## Y3Au2In2 in Cmmm
r²SCAN results
Fermi-level DOS including spin-orbit effects: 0.56 per eV per atom